Simulation summary

Within r²SCAN, Ag2Zn9In (space group R-3m, no. 166) is found to have an elastic stiffness C11 of 111 GPa, an elastic stiffness C12 of 83.4 GPa, an elastic stiffness C13 of 57.0 GPa, an elastic stiffness C33 of 139 GPa, an elastic stiffness C44 of 12.3 GPa and an elastic stiffness C14 of 1.3 GPa. Ca2Ni2Ge (space group Fdd2, no. 43) was studied in r²SCAN, where its elastic stiffness C44 equals 22.0 GPa, its elastic stiffness C55 equals 33.3 GPa and its elastic stiffness C66 equals 41.0 GPa.